DFT results

formula & space group & theory & vibrational entropy (50 K) [J/(mol K)] & vibrational entropy (100 K) [J/(mol K)] & vibrational entropy (200 K) [J/(mol K)] & vibrational entropy (298 K) [J/(mol K)] & vibrational entropy (600 K) [J/(mol K)] & vibrational entropy (1000 K) [J/(mol K)] & measured \\
\hline
orthorhombic Ge₂LaRh & Cmcm & r²SCAN & 18.8 & 56.8 & 113.6 & 151.2 & 219.2 & 270.0 & - \\
orthorhombic F₂O₃SeZn₂ & Pnma & r²SCAN & 12.0 & 47.2 & 121.6 & 180.8 & 304.0 & 402.4 & - \\
monoclinic Ca₇CuO₁₂Pt₂ & C2 & r²SCAN & 24 & 108 & 299 & 462 & 801 & 1071 & - \\
ZnInMoO4 & Imma & r2SCAN+U & 8.4 & 33.6 & 89.6 & 139.3 & 245.7 & 331.8 & - \\
Ga₂O₈Si₂Sr feldspar & - & r²SCAN & 23 & 72 & 168 & 247 & 426 & 578 & - \\
Na4TlIn3O8 & R-3m & r²SCAN & 22 & 90 & 240 & 365 & 618 & 816 & - \\
HgIr2S4 & Fd-3m & r²SCAN & 23.8 & 63.0 & 137.2 & 193.9 & 308.0 & 394.8 & - \\
cubic AlLi₃N₂ & Ia3̄ & r²SCAN & 0.6 & 6.0 & 32.4 & 65.4 & 147.6 & 219.0 & - \\
orthorhombic GeMg₂N₄Sn & Pmn2₁ & r²SCAN & 5.6 & 24.8 & 75.2 & 124.8 & 238.4 & 334.4 & - \\
triclinic C₁₂H₂₂N₂O₂S₂ & P1̄ & r2SCAN+rVV10 & 48 & 124 & 260 & 372 & 688 & 1024 & - \\
rhombohedral Gd₆O₁₂Os & R3̄ & r²SCAN & 36 & 120 & 293 & 433 & 728 & 961 & - \\
Ca2CuZn2P3 & P63/mmc & r²SCAN & 16.8 & 68.8 & 166.4 & 236.8 & 370.4 & 470.4 & - \\
stannite-type Cu₂FeSe₄Sn & - & r²SCAN & 44.0 & 117.6 & 230.4 & 304.8 & 440.8 & 541.6 & - \\
tetragonal F₆Ni₂Pd & P4₂/mnm & r2SCAN+U & 12.6 & 53.1 & 140.4 & 211.5 & 354.6 & 466.2 & - \\
Sm2Ta2O7Cl2 & C2/m & r²SCAN & 21 & 77 & 196 & 292 & 493 & 651 & - \\
cubic O₄SrY₂ & Fd3̄m & r²SCAN & 9.8 & 37.8 & 101.5 & 154.7 & 265.3 & 351.4 & - \\
trigonal KNaTeO₃·3H₂O & P31c & r²SCAN & 27 & 86 & 190 & 272 & 447 & 600 & - \\
orthorhombic GaSb₃SnZn & Imm2 & r2SCAN+rVV10 & 41.4 & 100.2 & 186.6 & 243.0 & 345.6 & 421.2 & - \\
monoclinic P₂RbS₇V & C2 & r2SCAN+rVV10 & 46 & 116 & 232 & 320 & 496 & 632 & - \\
monoclinic Fe₂O₅Ti & C2/c & r2SCAN+U & 4.8 & 26.4 & 84.0 & 138.4 & 257.6 & 354.4 & Fe2O5Ti (Cmcm): standard entropy 37.4 cal/(mol K) (298 K) \\
monoclinic La₃NOSe₂ & C2/m & r²SCAN & 28.0 & 83.3 & 170.8 & 231.7 & 347.2 & 435.4 & - \\
2H-AgCoO₂ & P6₃/mmc & r2SCAN+U & 4.8 & 18.0 & 46.0 & 71.6 & 130.0 & 178.0 & - \\
CrPS4 & C2/m & r2SCAN+rVV10 & 10.2 & 37.2 & 94.8 & 141.0 & 235.8 & 310.2 & - \\
HoCrO4 & I4122 & r2SCAN+U & 7.8 & 31.8 & 82.2 & 123.0 & 211.2 & 283.2 & - \\
SrCuO2(O2) & P-1 & r²SCAN & 10.8 & 37.8 & 90.6 & 133.2 & 223.2 & 295.8 & - \\
kieserite-type MgSeO4·H2O & C2/c & r²SCAN & 9.0 & 33.3 & 89.1 & 136.8 & 248.4 & 344.7 & - \\
SmCrO3 & Pnma & r2SCAN+U & 5.5 & 21.0 & 58.5 & 93.0 & 168.0 & 229.0 & - \\
cubic GaIrMgTi & F4̄3m & r²SCAN & 16.0 & 45.2 & 94.4 & 129.2 & 196.0 & 246.0 & - \\
cubic AlLa₃O & Pm3̄m & r2SCAN+rVV10 & 26.0 & 71.5 & 139.0 & 184.0 & 268.0 & 331.0 & - \\
monoclinic HfS₆Zr & Pm & r2SCAN+rVV10 & 17.6 & 60.8 & 148.8 & 215.2 & 345.6 & 445.6 & - \\
rhombohedral AcBrClF & R3m & r2SCAN+rVV10 & 24.0 & 60.0 & 114.4 & 150.8 & 218.4 & 268.8 & - \\
Mg2TeSe & I-42d & r2SCAN+rVV10 & 21.2 & 52.8 & 104.0 & 139.6 & 206.8 & 257.2 & - \\